Simulation summary

When the potassium samarium sulfide KSmS₂ (space group R3̄m) is calculated with v2-sregTM (remark: other calculations of this phase find no net moment), the net magnetic moment is 5.0 μB per formula unit. When Al₂AsP (space group P4̄m2) is calculated with r2SCAN, the magnetic moment is 0.00 μB per formula unit. When the calcium copper tin sulfide CaCuSnS₂ (space group Pm) is calculated with r2SCAN, the net magnetic moment per f.u. is 0.00 μB. We ran r2SCAN on Li3Tl (space group Fm-3m) and found that its magnetic moment is 0.00 μB/formula unit. We ran r2SCAN+rVV10 on antifluorite Rb2O (space group Fm-3m) and found that its total spin moment is 0.00 μB/formula unit. When La₂GeBr₂ (space group P3̄m1) is calculated with PBE, the magnetic moment per formula unit is 0.00 μB. We ran r2SCAN+U on Bi24Cu7FeO48 (space group C2) (remark: the magnetic order is undecided) and found that its total spin moment is 3.00 μB per formula unit. When Cu₂HgSiTe₃Se (space group Cm) is calculated with r2SCAN+rVV10, the total magnetic moment is 0.00 μB/formula unit. When CrGaS₂Br₂ (space group Pmm2) is calculated with HSE06 (remark: another spin order may be lower), the net magnetic moment per f.u. is 3.0 μB. When Pb5Ta4O15 (space group P-3c1) is calculated with r2SCAN, the net magnetic moment per f.u. is 0.00 μB. We ran r2SCAN on Sr2Hf2Ta4N9 (space group C2/m) and found that its net moment per formula unit is 0.00 μB. We ran r2SCAN on the Li-Ca-Tl compound Li₂Ca₆Tl (space group Fmmm) and found that its net magnetic moment is 0.00 μB per formula unit. We ran SCAN on the vanadium molybdenum oxide VMoO₅ (space group P4/n) (remark: other calculations of this phase find no net moment) and found that its total spin moment per formula unit is 1.00 μB. When FeIn4 (space group Im-3m) is calculated with PBEsol (remark: another spin order may be lower), the magnetic moment is 1.76 μB/formula unit. We ran r2SCAN+rVV10 on Hf₂₀C₁₆Sb₈I (space group P3̄m1) and found that its magnetic moment is 0.00 μB per formula unit. We ran r2SCAN on the cesium gallium telluride CsGaTe₂ (space group C2/c) and found that its magnetic moment is 0.00 μB/formula unit. When the La-Co-Al compound LaCoAl₄ (space group Pmma) is calculated with PBE, the total spin moment is 0.00 μB/formula unit. We ran r2SCAN on the niobium iron germanide NbFeGe₂ (space group Pbam) and found that its net magnetic moment is 0.00 μB per formula unit. When monoclinic FeNbO₄ (space group P2/c) is calculated with HSE06 (remark: not the ground state), the net magnetic moment is 5.00 μB/formula unit. When Fe4Ni5Zn (space group Pmmm) is calculated with r2SCAN (remark: the magnetic order is undecided), the total magnetic moment is 14.48 μB/formula unit. We ran r2SCAN on the sodium yttrium oxide Na₅YO₄ (space group P2₁2₁2) and found that its net magnetic moment is 0.00 μB per formula unit. We ran PBE on shandite Co₃Sn₂S₂ and found that its total spin moment is 0.98 μB per formula unit. When Ba2BiIrO6 (space group Fm-3m) is calculated with PBEsol (remark: doubtful), the net magnetic moment is 2.00 μB per formula unit. We ran r2SCAN+U on the silver nickel fluoride AgNiF₅ (space group C2/c) and found that its total spin moment is 0.00 μB/formula unit. We ran r2SCAN+D4 on Ti₂Nb₄N₃Cl₅F (space group Cm) (remark: the magnetic order is undecided) and found that its total magnetic moment is 0.61 μB/formula unit. We ran r2SCANh on Ca₁₂Bi₈Ge₁₁SiO₄₈ (space group I4̄) and found that its total magnetic moment is 0.00 μB per formula unit. We ran r2SCAN+rVV10 on TaCN₃ (space group R3̄) and found that its net moment per formula unit is 0.00 μB. When TiMoAs2 (space group P21/m) is calculated with r2SCAN, the magnetic moment is 0.00 μB per formula unit. We ran r2SCAN on Fe10B3 (space group C2/c) and found that its net magnetic moment per f.u. is 24.56 μB. When GaSiAsSe (space group P-3m1) is calculated with vdW-DF3-opt2, the magnetic moment is 0.00 μB per formula unit. We ran r2SCAN on the copper gallium sulfide CuGa₅S₈ (space group P4̄2m) and found that its magnetic moment per formula unit is 0.00 μB. When the Ir-Co compound IrCo (space group Pnma) is calculated with r2SCAN+rVV10, the magnetic moment is 2.08 μB/formula unit.